Simulation summary

r²SCAN+rVV10 run on TlAgTeCl6 (P312) finished: thallium electric field gradient (Vzz) = -0.79 ×10²¹ V/m², EFG asymmetry (Tl) = 0.00, silver electric field gradient (Vzz) = 1.30 ×10²¹ V/m², EFG asymmetry (Ag) = 0.00, tellurium electric field gradient (Vzz) = 0.182 ×10²¹ V/m², EFG asymmetry (Te) = 0.00
r²SCAN run on MgPd2Zn2 (C2/m) finished: ρ × λ (worst axis) = 17.3 ×10⁻¹⁶ Ω m²
r²SCAN+U run on CsCoPuCl6 (C2) finished: calculated band gap Eg = 2.00 eV
PBEsol run on Au2Sn3 (R-3c), (10-10) surface, film thickness 8.4 Å finished: work function Φ = 4.23 eV